- trigonal Y2ZnGa3 (space group P3m1): r²SCAN conventional cell volume (6 atoms) 120.9 Å³
- orthorhombic Sc3P2 (space group Pnma): r²SCAN conventional cell volume (20 atoms) 378.0 Å³
- tetragonal BaLaV2O6 (space group P4/mmm): r²SCAN conventional cell volume 120.1 Å³, number of formula units Z 1
- monoclinic LiCu4O8 (space group C2/m): r²SCAN conventional cell volume 274.0 Å³, number of atoms in the cell 26, volume per atom 10.54 Å³
- orthorhombic Sc8AsP5S2 (space group Immm): PET-OMAD-S (machine-learned potential) conventional cell volume 577.2 Å³, number of formula units Z 2, volume per atom 18.04 Å³
- tetragonal WTa5Ti2 (space group P-4m2): GGA-PBEsol conventional cell volume (Z = 1) 138.4 Å³
- tetragonal BaCuTeF (space group P4/nmm): PET-OMAD-S (machine-learned potential) conventional cell volume (8 atoms) 178.0 Å³, volume per atom 22.25 Å³
- cubic LiZrPtGa (space group F-43m): GGA-PBEsol conventional cell volume (Z = 4) 246.7 Å³
- tetragonal ScRuAl5 (space group P4/mmm): r²SCAN conventional cell volume 118.6 Å³, number of atoms in the cell 7
- hexagonal Co2Pd (space group P-6m2): GGA-PBEsol conventional cell volume 71.96 Å³, number of atoms in the cell 6
- monoclinic Cs2Rb2Au2HCl (space group P2/m): GGA-PBEsol conventional cell volume 305.4 Å³, number of atoms in the cell 8
- tetragonal AgHg2AlS4 (space group I-42m): HSE conventional cell volume 378.2 Å³, number of atoms in the cell 16
- trigonal CsK2I3 (space group P-3m1): GGA-PBEsol conventional cell volume (6 atoms) 282.5 Å³
- NbRh3 (space group Pm-3m): HSE conventional cell volume (Z = 1) 56.80 Å³
- tetragonal ordered LiI0.25Cl0.25Br0.5 (space group I-4): r2SCAN+D3(BJ)-ATM conventional cell volume 400.1 Å³, number of atoms in the cell 16, volume per atom 25.00 Å³
- Nb3CB2 (space group Amm2): PET-OMAD-S (machine-learned potential) conventional cell volume 285.8 Å³, number of atoms in the cell 24
- TlBi (space group P4/mmm): r²SCAN conventional cell volume 63.60 Å³, number of atoms in the cell 2
- MgTe2 (space group I4/mcm): PET-OMAD-S (machine-learned potential) conventional cell volume (Z = 4) 318.4 Å³
- rhombohedral CsNaCl2 (space group R-3m): DFT-LDA conventional cell volume (hexagonal axes) 342.8 Å³, number of formula units Z 3
- rhombohedral Bi2Te2S (space group R-3m): r2SCAN+rVV10 conventional cell volume (hexagonal axes) 479.0 Å³, number of formula units Z 3, volume per atom 31.93 Å³
- hexagonal VRu3 (space group P63/mmc): PET-OMat-S (machine-learned potential) conventional cell volume (8 atoms) 109.7 Å³
- monoclinic Na2LiCeF8 (space group P2/m): r²SCAN conventional cell volume 155.8 Å³, number of atoms in the cell 12
- Mo2GaC (space group C2/m): r²SCAN conventional cell volume 212.8 Å³, number of atoms in the cell 16, volume per atom 13.30 Å³
- monoclinic Nb12O29: r²SCAN conventional cell volume 1154 Å³, number of formula units Z 2
- orthorhombic CsNbB2O6 (space group Pmn21): RPBE conventional cell volume 331.6 Å³, number of formula units Z 2
- Sr3Zn2In4 (space group C2/m): r²SCAN conventional cell volume 515.0 Å³, number of formula units Z 2, volume per atom 28.61 Å³
- tetragonal Sc3Ir2Cu (space group P4/mmm): PET-OMAD-S (machine-learned potential) conventional cell volume 98.24 Å³, number of atoms in the cell 6
- tetragonal ordered In0.75Al0.125Ga0.125Se (space group P-42m): PW91 conventional cell volume 452.8 Å³, number of atoms in the cell 16, volume per atom 28.30 Å³
- trigonal MoTi5C4Si2 (space group P3m1): GGA-PBEsol conventional cell volume 140.1 Å³, number of atoms in the cell 12
- trigonal K3RuO5 (space group P3121): r²SCAN conventional cell volume (27 atoms) 460.6 Å³, volume per atom 17.06 Å³
- orthorhombic Ti3Pt11H2 (space group C222): r²SCAN conventional cell volume (Z = 2) 439.7 Å³
- bcc iron: CHGNet 0.3.0 (machine-learned potential) conventional cell volume 23.08 Å³, number of atoms in the cell 2